Calculated properties

HSE06+SOC predicts that the Hg0.4375Mg0.5625S0.1875Se0.8125/Cd0.1875Zn0.8125Te heterojunction, (110) orientation, at the in-plane lattice constant of GaSb has a conduction band offset Ec(Zn0.8125Cd0.1875Te) − Ec(Hg0.4375Mg0.5625S0.1875Se0.8125) of 1.248 eV, a valence band offset Ev(Hg0.4375Mg0.5625S0.1875Se0.8125) − Ev(Zn0.8125Cd0.1875Te) of -0.921 eV, a calculated energy gap of Hg0.4375Mg0.5625S0.1875Se0.8125 of 1.474 eV and a calculated energy gap of Cd0.1875Zn0.8125Te of 1.801 eV.
HSE06+SOC gives the Mg0.1875Zn0.8125Se/Mg0.75Cd0.25S heterojunction, (001) orientation, at the in-plane lattice constant of InP a conduction band offset Ec(Cd0.25Mg0.75S) − Ec(Zn0.8125Mg0.1875Se) of 0.225 eV, a valence band offset Ev(Zn0.8125Mg0.1875Se) − Ev(Cd0.25Mg0.75S) of 1.040 eV, a calculated energy gap of Mg0.1875Zn0.8125Se of 2.266 eV and a calculated energy gap of Mg0.75Cd0.25S of 3.531 eV.
HSE06+SOC predicts that the AlSb0.3125As0.6875/In0.5Ga0.5As0.875P0.125 heterojunction, (110) orientation, at the in-plane lattice constant of InP has a conduction band offset Ec(In0.5Ga0.5As0.875P0.125) − Ec(AlAs0.6875Sb0.3125) of -0.787 eV, a valence band offset Ev(AlAs0.6875Sb0.3125) − Ev(In0.5Ga0.5As0.875P0.125) of -0.075 eV, a calculated energy gap of AlSb0.3125As0.6875 of 1.586 eV and a calculated energy gap of In0.5Ga0.5As0.875P0.125 of 0.725 eV.
HSE06+SOC gives the CdSe/Zn0.4375Cd0.1875Mg0.375Se heterojunction, (001) orientation, at the in-plane lattice constant of CdS0.875Se0.125 a conduction band offset Ec(Zn0.4375Cd0.1875Mg0.375Se) − Ec(CdSe) of 0.749 eV, a valence band offset Ev(CdSe) − Ev(Zn0.4375Cd0.1875Mg0.375Se) of 0.361 eV, a calculated energy gap of CdSe of 1.31 eV and a calculated energy gap of Zn0.4375Cd0.1875Mg0.375Se of 2.42 eV.
HSE06+SOC predicts that GaAs/Al0.375Ga0.625As on GaAs(110) has a conduction band offset Ec(Al0.375Ga0.625As) − Ec(GaAs) of 0.295 eV, a valence band offset Ev(GaAs) − Ev(Al0.375Ga0.625As) of 0.212 eV, a calculated energy gap of GaAs of 1.30 eV and a calculated energy gap of Al0.375Ga0.625As of 1.81 eV.
HSE06+SOC predicts that the Zn0.5Mg0.5S0.5Se0.25Te0.25/Mg0.125Zn0.875Se heterojunction, (001) orientation, at the in-plane lattice constant of GaAs has a conduction band offset Ec(Zn0.875Mg0.125Se) − Ec(Zn0.5Mg0.5S0.5Se0.25Te0.25) of -0.251 eV, a valence band offset Ev(Zn0.5Mg0.5S0.5Se0.25Te0.25) − Ev(Zn0.875Mg0.125Se) of 0.163 eV, a calculated energy gap of Zn0.5Mg0.5S0.5Se0.25Te0.25 of 2.51 eV and a calculated energy gap of Mg0.125Zn0.875Se of 2.42 eV.
HSE06+SOC predicts that the Mg0.6875Zn0.3125Se/Zn0.625Mg0.375S0.0625Se0.6875Te0.25 heterojunction, (001) orientation, at the in-plane lattice constant of Zn0.625Mg0.375S0.0625Se0.6875Te0.25 has a conduction band offset Ec(Zn0.625Mg0.375S0.0625Se0.6875Te0.25) − Ec(Zn0.3125Mg0.6875Se) of -0.116 eV, a valence band offset Ev(Zn0.3125Mg0.6875Se) − Ev(Zn0.625Mg0.375S0.0625Se0.6875Te0.25) of -0.717 eV, a calculated energy gap of Mg0.6875Zn0.3125Se of 3.02 eV and a calculated energy gap of Zn0.625Mg0.375S0.0625Se0.6875Te0.25 of 2.19 eV.
HSE06+SOC predicts that the Hg0.0625Zn0.125Cd0.8125S/Hg0.0625Zn0.9375S0.375Te0.625 heterojunction, (001) orientation, at the in-plane lattice constant of InP has a conduction band offset Ec(Hg0.0625Zn0.9375S0.375Te0.625) − Ec(Hg0.0625Zn0.125Cd0.8125S) of 0.742 eV, a valence band offset Ev(Hg0.0625Zn0.125Cd0.8125S) − Ev(Hg0.0625Zn0.9375S0.375Te0.625) of -1.032 eV, a calculated energy gap of Hg0.0625Zn0.125Cd0.8125S of 1.990 eV and a calculated energy gap of Hg0.0625Zn0.9375S0.375Te0.625 of 1.700 eV.
HSE06+SOC gives In0.4375Ga0.5625P/AlAs on GaAs(001) a conduction band offset Ec(AlAs) − Ec(In0.4375Ga0.5625P) of -0.077 eV, a valence band offset Ev(In0.4375Ga0.5625P) − Ev(AlAs) of 0.094 eV, a calculated energy gap of In0.4375Ga0.5625P of 1.955 eV and a calculated energy gap of AlAs of 1.971 eV.
a dielectric-dependent hybrid+SOC predicts that the β-Ga1.5Al0.5O3/β-AlGa0.75In0.25O3 heterojunction, (−201) orientation, at the in-plane lattice constant of β-AlGa0.75In0.25O3 has a conduction band offset Ec(β-AlGa0.75In0.25O3) − Ec(β-Ga1.5Al0.5O3) of 0.302 eV, a calculated energy gap of β-Ga1.5Al0.5O3 of 5.459 eV and a calculated energy gap of β-AlGa0.75In0.25O3 of 5.769 eV.
HSE06+SOC gives the GaP0.875As0.125/Ga0.125Al0.875As heterojunction, (001) orientation, at the in-plane lattice constant of GaAs a conduction band offset Ec(Al0.875Ga0.125As) − Ec(GaAs0.125P0.875) of 0.0825 eV, a valence band offset Ev(GaAs0.125P0.875) − Ev(Al0.875Ga0.125As) of 0.267 eV, a calculated energy gap of GaP0.875As0.125 of 1.61 eV and a calculated energy gap of Ga0.125Al0.875As of 1.96 eV.
HSE06+SOC gives the In0.5625Al0.25Ga0.1875As/In0.8125Al0.1875As0.9375P0.0625 heterojunction, (001) orientation, at the in-plane lattice constant of InP a conduction band offset Ec(In0.8125Al0.1875As0.9375P0.0625) − Ec(In0.5625Al0.25Ga0.1875As) of -0.104 eV, a valence band offset Ev(In0.5625Al0.25Ga0.1875As) − Ev(In0.8125Al0.1875As0.9375P0.0625) of -0.076 eV, a calculated energy gap of In0.5625Al0.25Ga0.1875As of 0.981 eV and a calculated energy gap of In0.8125Al0.1875As0.9375P0.0625 of 0.801 eV.
HSE06+SOC predicts that the Ga0.6875Al0.3125Sb/Ga0.9375Al0.0625Sb heterojunction, (001) orientation, at the in-plane lattice constant of GaSb has a conduction band offset Ec(Al0.0625Ga0.9375Sb) − Ec(Al0.3125Ga0.6875Sb) of -0.237 eV, a valence band offset Ev(Al0.3125Ga0.6875Sb) − Ev(Al0.0625Ga0.9375Sb) of -0.107 eV, a calculated energy gap of Ga0.6875Al0.3125Sb of 0.984 eV and a calculated energy gap of Ga0.9375Al0.0625Sb of 0.640 eV.
HSE06+SOC predicts that the Sn0.0625Si0.9375/Ge0.25Si0.75 heterojunction, (110) orientation, at the in-plane lattice constant of Si has a conduction band offset Ec(Si0.75Ge0.25) − Ec(Si0.9375Sn0.0625) of 0.134 eV, a valence band offset Ev(Si0.9375Sn0.0625) − Ev(Si0.75Ge0.25) of -0.006 eV, a calculated energy gap of Sn0.0625Si0.9375 of 0.778 eV and a calculated energy gap of Ge0.25Si0.75 of 0.907 eV.
HSE06+SOC gives the AlP0.9375As0.0625/GaP0.875As0.125 heterojunction, (001) orientation, at the in-plane lattice constant of GaP a conduction band offset Ec(GaAs0.125P0.875) − Ec(AlAs0.0625P0.9375) of 0.604 eV, a valence band offset Ev(AlAs0.0625P0.9375) − Ev(GaAs0.125P0.875) of -0.645 eV, a calculated energy gap of AlP0.9375As0.0625 of 2.135 eV and a calculated energy gap of GaP0.875As0.125 of 2.095 eV.
a dielectric-dependent hybrid+SOC predicts that β-Al0.5In0.25Ga1.25O3/β-In0.25Ga1.75O3 on β-Al0.5In0.25Ga1.25O3(010) has a conduction band offset Ec(β-In0.25Ga1.75O3) − Ec(β-Al0.5In0.25Ga1.25O3) of -0.440 eV, a calculated energy gap of β-Al0.5In0.25Ga1.25O3 of 5.13 eV and a calculated energy gap of β-In0.25Ga1.75O3 of 4.82 eV.